DFT results

According to PBE, CuNi2O3 (space group I4/mmm, no. 139) has a unit cell volume of 113.4 Å³, a number of atoms in the cell of 12 and a volume per atom of 9.446 Å³.